DFT results

r2SCAN+D3 predicts that Rh2Si (space group Pnma) has a m<sub>spin</sub>(Rh) of 0.00 μB.